First-principles data

Cs2AgPCl6 [Fm-3m, no. 225]; DFT (PBEsol); unit cell volume: 1046 Å³; number of atoms in the cell: 40
Zr2BeSiS [P-6m2, no. 187]; DFT (r2SCAN); unit-cell volume: 80.35 Å³; number of atoms in the cell: 5
La2Fe2Co12Cu3 [R3m, no. 160]; DFT (r2SCAN); volume of the unit cell (hexagonal axes): 764.9 Å³; number of formula units Z: 3
OsC6N4H8Cl4 [P-1, no. 2]; r²SCAN+rVV10; conventional cell volume: 277.4 Å³; number of formula units Z: 1
SbB3O6 [C2, no. 5]; r²SCAN+rVV10; unit cell volume (20 atoms): 213.8 Å³
Sc8MoB12O3 [P-3m1]; DFT (r2SCAN); volume of the conventional unit cell: 241.7 Å³; number of formula units Z: 1; volume per atom: 10.07 Å³
LuInTeSe [Cm, no. 8]; DFT (PBEsol); unit cell volume (24 atoms): 703.4 Å³
Fe6RhPd12 [R-3, no. 148]; DFT (r2SCAN); unit-cell volume (hexagonal axes, Z = 3): 808.8 Å³
MgBe3Te4 [Pm]; r²SCAN+rVV10; volume of the unit cell: 598.6 Å³; number of formula units Z: 3
MgAlHf2N4 [P4/mmm, no. 123]; DFT (r2SCAN); volume of the conventional unit cell (8 atoms): 85.12 Å³
Y3Zr7Ir4 [C2/m, no. 12]; DFT (r2SCAN); cell volume V: 628.6 Å³; number of atoms in the cell: 28
Pt3Ag2Cu2 [P-1, no. 2]; hybrid DFT (HSE06); volume of the conventional unit cell: 104.8 Å³; number of formula units Z: 1
Ga2Te2S3 [C2/m, no. 12]; SevenNet-0+D3(BJ) (machine-learned potential); unit cell volume (14 atoms): 359.6 Å³
Ti2CoCuAl4 [R-3m, no. 166]; DFT (PBEsol); cell volume V (hexagonal axes): 333.8 Å³; number of formula units Z: 3
As2SSe2 [R-3m]; CHGNet 0.3.0+D3(BJ) (machine-learned potential); volume of the conventional unit cell (hexagonal axes): 322.1 Å³; number of formula units Z: 3
TlScS2 [R-3m, no. 166]; r²SCAN+rVV10; unit cell volume (hexagonal axes): 274.4 Å³; number of atoms in the cell: 12
ScTaO4 [I-4m2, no. 119]; AM05; cell volume (12 atoms): 157.9 Å³
SrPtSc2S6 [P-1, no. 2]; r²SCAN+rVV10; conventional cell volume (20 atoms): 481.0 Å³
Y3Sc2GaSe6 [Cm, no. 8]; AM05; unit cell volume: 533.1 Å³; number of formula units Z: 2
HfZr2TiN4 [Fmmm]; MACE-MPA-0 (machine-learned potential); conventional cell volume: 736.3 Å³; number of formula units Z: 8
NaLa2RbTe4 [P2/m, no. 10]; hybrid DFT (HSE06); unit cell volume: 308.8 Å³; number of formula units Z: 1
GeSc2Te4 [I-4m2, no. 119]; DFT (PBE); unit cell volume (Z = 2): 413.2 Å³
Ti2PtAl3 [Cmmm, no. 65]; TM; cell volume V: 182.3 Å³; number of atoms in the cell: 12
Li8VO6 [R-3, no. 148]; PET-OMat-S (machine-learned potential); unit cell volume (hexagonal axes): 377.6 Å³; number of atoms in the cell: 45
C6H4INO [P21, no. 4]; rVV10; unit cell volume (26 atoms): 323.6 Å³
pyrochlore Sc2Ge2O7; DFT (r2SCAN); cell volume V: 892.3 Å³; number of atoms in the cell: 88; volume per atom: 10.14 Å³
AgCoF5 [C2/c, no. 15]; DFT (r2SCAN); volume of the unit cell: 383.3 Å³; number of atoms in the cell: 28
Cs(H2S)(SeH) [P21/m, no. 11]; hybrid DFT (HSE06); unit cell volume: 313.2 Å³; number of formula units Z: 2
Ag2GaAlS4 [Aem2, no. 39]; r²SCAN+rVV10; unit cell volume (32 atoms): 681.3 Å³; volume per atom: 21.29 Å³
cristobalite-type GeO2 [P41212, no. 92]; DFT (r2SCAN); volume of the unit cell (12 atoms): 176.6 Å³
Fe4B3 [Pnma, no. 62]; DFT (r2SCAN); conventional cell volume: 240.8 Å³; number of formula units Z: 4
orthorhombic CaHfO3; DFT-LDA; volume of the unit cell: 243.2 Å³; number of formula units Z: 4